Computed values

* WMo (space group Cmmm, no. 65): PET-OMat-S (machine-learned potential) conventional cell volume (12 atoms) 191.8 Å³, volume per atom 15.99 Å³
* Sb4S3 (space group R-3m, no. 166): r²SCAN+D3(BJ) conventional cell volume (hexagonal axes) 1102 Å³, number of atoms in the cell 42, volume per atom 26.23 Å³
* barium manganite (space group P6_3mc, no. 186): HSE06 conventional cell volume 136.3 Å³, number of atoms in the cell 10
* V2Ni8AlGa (space group P-1): BEEF-vdW conventional cell volume 140.8 Å³, number of atoms in the cell 12, volume per atom 11.73 Å³
* CdGeSe3 (space group C2221): r²SCAN+rVV10 conventional cell volume 553.2 Å³, number of atoms in the cell 20
* Ge3SnO8 (space group Immm, no. 71): rigid-ion Morse (force field) conventional cell volume 240.8 Å³, number of formula units Z 2
* Sr2ZrSnO6 (space group I4/m, no. 87): MACE-MPA-0 (machine-learned potential) conventional cell volume 280.7 Å³, number of atoms in the cell 20
* ScSeCl (space group F-43m, no. 216): HSE06 conventional cell volume 270.4 Å³, number of atoms in the cell 12
* B3P2Sb (space group P-4m2, no. 115): HSE06 conventional cell volume 162.1 Å³, number of formula units Z 2, volume per atom 13.51 Å³
* NbCu (space group R-3m, no. 166): PET-OMat-S (machine-learned potential) conventional cell volume (hexagonal axes, Z = 3) 93.84 Å³
* Ba2Zn2SiPb (space group Amm2): GGA-PBEsol conventional cell volume 347.2 Å³, number of atoms in the cell 12
* Be3PbS3Se (space group P3m1, no. 156): BLYP+U conventional cell volume (8 atoms) 159.7 Å³, volume per atom 19.96 Å³
* B5PAs2Sb2 (space group Imm2, no. 44): optPBE-vdW conventional cell volume (Z = 2) 308.1 Å³
* Sc3Ir2In (space group P4/mmm, no. 123): HISS conventional cell volume (6 atoms) 111.4 Å³
* Co2Sn3 (space group R-3c, no. 167): r²SCAN conventional cell volume (hexagonal axes) 574.7 Å³, number of formula units Z 6, volume per atom 19.16 Å³
* BaSr2InN (space group P4/mmm, no. 123): r²SCAN+rVV10 conventional cell volume 154.3 Å³, number of atoms in the cell 5
* CsRbCd2P2 (space group P4mm, no. 99): PET-MAD-S 1.6+D3(BJ) (machine-learned potential) conventional cell volume (6 atoms) 167.5 Å³
* Pt5Zn3 (space group R-3m, no. 166): PET-MAD-S 1.6 (machine-learned potential) conventional cell volume (hexagonal axes) 352.5 Å³, number of formula units Z 3
* BaSnHfZrO6 (space group Fmm2, no. 42): MACE-MPA-0+D3(BJ) (machine-learned potential) conventional cell volume (80 atoms) 1187 Å³
* AgAl4 (space group R-3m, no. 166): HSE06 conventional cell volume (hexagonal axes, Z = 3) 247.6 Å³
* Rb2MnCl4Br2 (space group I4/mmm, no. 139): GGA-PBEsol conventional cell volume (18 atoms) 495.9 Å³, volume per atom 27.55 Å³
* Rb2Cd2OS2 (space group P-1, no. 2): MACE-MPA-0 (machine-learned potential) conventional cell volume (Z = 1) 184.3 Å³
* platinum digermanide (space group Fm-3m, no. 225): HSE12s conventional cell volume (Z = 4) 215.3 Å³, volume per atom 17.94 Å³
* Sc5GaTe4 (space group I4/m, no. 87): GGA-PBEsol conventional cell volume 474.8 Å³, number of atoms in the cell 20